First-principles data

formula	symmetry	theory	formation enthalpy [eV per atom]
Y3NbAl8	R3m	r2SCAN	-0.49
La4CO2S	P2/m	r2SCAN	-2.15